Calculated properties

formula & space group & functional & result \\
\hline
In3AlNP3 & Cm & r2SCAN+D3(BJ)-ATM & unit cell volume (Z = 2) 336.0 Å³ \\
intermetallic Mg$_5$CdY$_8$Ag$_2$ & I4/mmm & PET-MAD-S 1.6 (machine-learned potential) & unit cell volume 846.0 Å³; number of formula units Z 2 \\
intermetallic YRhZn & Cmcm & DFT (PBEsol) & volume of the unit cell 219.2 Å³; number of formula units Z 4; volume per atom 18.27 Å³ \\
LiSiS & R-3m & r2SCAN+D4 & unit cell volume (hexagonal axes, 18 atoms) 332.6 Å³; volume per atom 18.48 Å³ \\
SrTaNO$_2$ & P4mm & SevenNet-0 (machine-learned potential) & conventional cell volume (Z = 1) 68.19 Å³ \\
C$_3$H$_{12}$InN & R3m & HSE06+D3(BJ) & volume of the unit cell (hexagonal axes) 523.5 Å³; number of formula units Z 3; volume per atom 10.26 Å³ \\
LGSe (LiGaSe$_2$) & P$\bar{4}$m2 & PET-MAD-S 1.6+D3(BJ) (machine-learned potential) & cell volume (4 atoms) 90.38 Å³; volume per atom 22.59 Å³ \\
BaSrRhAs (barium strontium rhodium arsenide) & Amm2 & r2SCAN+rVV10 & cell volume V (8 atoms) 222.6 Å³ \\
intermetallic WAl$_5$ & R$\bar{3}$c & DFT (r2SCAN) & unit cell volume (hexagonal axes, 36 atoms) 544.3 Å³ \\
BiNiO3 & R3c & DFT (r2SCAN) & cell volume V (hexagonal axes) 342.3 Å³; number of formula units Z 6 \\
Zn$_5$TeSe$_4$ & R3m & r2SCAN+rVV10 & unit cell volume (hexagonal axes) 705.9 Å³; number of formula units Z 3 \\
double perovskite Cs$_2$NaSmCl$_6$ & - & DFT (PBEsol) & cell volume V 1241 Å³; number of formula units Z 4; volume per atom 31.03 Å³ \\
CdCl2-type CdBr2 & R-3m & PBE+D3 & unit cell volume (hexagonal axes, Z = 3) 266.0 Å³ \\
intermetallic Lu$_6$ZnAl$_5$ & Cmmm & DFT (PBEsol) & cell volume V 499.1 Å³; number of atoms in the cell 24 \\
Na$_3$Au(N$_3$)$_2$ & P$\bar{3}$m1 & r2SCAN+rVV10 & cell volume V (Z = 1) 160.2 Å³; volume per atom 16.02 Å³ \\
Na5LiCl3Br3 & P1 & DFT (PBEsol) & cell volume (12 atoms) 361.4 Å³ \\
LiYS$_2$ (lithium yttrium sulfide) & R$\bar{3}$m & DFT (r2SCAN) & volume of the conventional unit cell (hexagonal axes) 245.0 Å³; number of atoms in the cell 12 \\
Ta$_3$AlSi$_2$C$_5$ & Cm & RPBE & volume of the conventional unit cell (Z = 2) 242.3 Å³ \\
CuAu-ordered AlGaAs$_2$ & P$\bar{4}$m2 & PW91 & cell volume V 94.77 Å³; number of atoms in the cell 4 \\
intermetallic TaCu$_2$ & P6/mmm & DFT-LDA & conventional cell volume 39.01 Å³; number of atoms in the cell 3; volume per atom 13.00 Å³ \\
intermetallic FeCo$_4$Pt$_6$Mn & Pmm2 & DFT (PBEsol) & unit-cell volume (Z = 1) 158.6 Å³ \\
14H-silicon carbide & - & EDIP (force field) & volume of the unit cell (28 atoms) 290.6 Å³ \\
BeAg2SnTe4 & C2 & DFT (r2SCAN) & conventional cell volume 485.0 Å³; number of atoms in the cell 16 \\
CsBaBr$_3$ (cesium barium bromide) & R$\bar{3}$c & DFT (PBEsol) & unit cell volume (hexagonal axes, Z = 6) 1339 Å³ \\